Simulation summary

AgGaSiS4 [#82] by r2SCAN => C16 -1.4 GPa
Mg8IrPd2 [#71] by r2SCAN => C44 45.9 GPa, C55 46.6 GPa, C66 42.8 GPa
Sr2Zn2In [C2/c] by r2SCAN => C11 62.2 GPa, C12 19.9 GPa, C13 24.5 GPa, C22 63.7 GPa, C23 21.8 GPa, C33 69.9 GPa
Ag2Cu2AsO6 [C2/m] by r2SCAN => C44 7.8 GPa, C55 12.1 GPa, C66 62.9 GPa, C15 -4.3 GPa, C25 -9.3 GPa, C35 -42.1 GPa
CaMgF4 [#15] by r2SCAN => C46 -1.6 GPa
C7H11KO9S [#2] by r2SCAN+rVV10 => C45 -1.2 GPa, C46 -1.3 GPa, C56 1.5 GPa
Na3LiP2O7 [C2221] by r2SCAN => C11 109 GPa, C12 38.0 GPa, C13 34.8 GPa, C22 87.0 GPa, C23 21.6 GPa, C33 104 GPa
Ta3Nb4W4 [C2/m] by r2SCAN => C44 71.2 GPa, C55 77.0 GPa, C66 60.1 GPa, C15 6.6 GPa, C25 -16.2 GPa, C35 5.7 GPa